First-principles data

According to r²SCAN + spin-orbit coupling, hole carriers in MgTiTeO$_6$ in P$\bar{3}$1c (remark: The holes are so heavy that they may hop rather than move in bands, which the calculation assumes) has a Seebeck coefficient at 300 K (doping 1e+18 per cm³) of 835 μV/K, a Seebeck coefficient at 300 K (doping 1e+19 per cm³) of 637 μV/K, a Seebeck coefficient at 300 K (doping 1e+20 per cm³) of 439 μV/K and a Seebeck coefficient at 300 K (doping 1e+21 per cm³) of 242 μV/K.
At the r2SCAN level, the (101) face of LuCu$_2$Si$_2$ (lutetium copper silicide) in I4/mmm (top layer Cu, then Si) shows a work function of 4.8 eV.
At the r²SCAN+rVV10 with HSE06 band edges level, ordered Mg$_{0.5}$Zn$_{0.5}$Se in Cm shows a p type limit above valence band of -0.03 eV and a n type limit below conduction band of -0.07 eV.
At the r²SCAN + spin-orbit coupling level, electrons in the conduction band of Ta$_2$O$_5$ (tantalum oxide) in Pmmn shows a Seebeck coefficient at 900 K (doping 1e+18 per cm³) of -691 μV/K, a Seebeck coefficient at 900 K (doping 1e+19 per cm³) of -493 μV/K, a Seebeck coefficient at 900 K (doping 1e+20 per cm³) of -299 μV/K and a Seebeck coefficient at 900 K (doping 1e+21 per cm³) of -130 μV/K.
At the r2SCAN level, SnGeSeTe in R3m (+1.5% biaxial strain in the (0001) plane) shows a strain normal to the (0001) plane of -1.916 %.
According to r²SCAN+rVV10, Ir$_2$Ni intermetallic in P$\bar{3}$m1 (+1% uniaxial strain along [11-20]) has a density of states within about 0.2 eV of the Fermi level of 1.087 states/eV per atom, a mean Fermi velocity of 4.469 10⁵ m/s, a spin polarisation near the Fermi level of -22.70 %, a largest spin moment on one atom of 0.524 μB, an energy relative to the unstrained cell of 2.002 meV/atom and a uniaxial stress, positive in tension of 4.789 GPa.
At the GW (G0W0 from r²SCAN) level, MgP$_2$O$_6$ in C2/c shows a theoretical least direct gap of 9.80 eV, a quasiparticle weight at valence top of 0.82 and a quasiparticle weight at conduction bottom of 0.87.
According to PBEsol, the (100) face of CoSn$_2$ intermetallic in I4/mcm (12.6 Å film) has a density of states within about 0.2 eV of the Fermi level of 0.695 states/eV per atom.
At the r2SCAN level, AgAu$_2$Zn intermetallic in Cmmm shows a unscreened plasma energy of free electrons of 7.99 eV, a least unscreened plasma energy over polarisations of 7.51 eV, a plasmonic quality −ε1/ε2 at 633 nm of 2.3, a sunlight absorbed by an opaque piece of 19 %, a daylight through a 10 nm film of 42 % and a width of hyperbolic range of 0.00 eV.
At the PBEsol level, GeSi$_5$ in I$\bar{4}$m2 (remark: without LO-TO splitting) shows a highest zone-center phonon frequency of 495 cm⁻¹.
At the vdW-DF3-opt2 level, AlGa3O4F4 in P3m1 shows a volume of 12 Å³ per atom.
According to r²SCAN with HSE06 band edges, the point defect Si$_{Sb}$ in LaPdSbO$_6$ in P312 (remark: further charges may be stable) has a transition level above valence band (0/-1) of 1.24 eV and a transition level below conduction band (0/-1) of 2.31 eV.
According to PBEsol, Mg$_2$LiInSe$_4$ (magnesium lithium indium selenide) in Cm has a theoretical smallest direct gap of 1.266 eV.
According to r²SCAN+rVV10, RbLiCeBr6 in P-31c has an energy above hull of 32 meV/atom, a cohesive energy of 3.55 eV/atom and a density of 3.66 g/cm³.
According to r²SCAN+rVV10, VF$_5$ (vanadium fluoride) in P2$_1$ has an energy above hull of 0.0 meV/atom, a cohesive energy of 4.51 eV/atom and a density of 3.15 g/cm³.
At the r2SCAN level, Er(SeO$_3$)Cl in Pnma shows a mean Bader basin volume (Er) of 12.9 Å³, a mean Bader basin volume (Se) of 16.3 Å³, a mean Bader basin volume (Cl) of 32.7 Å³ and a mean Bader basin volume (O) of 15.5 Å³.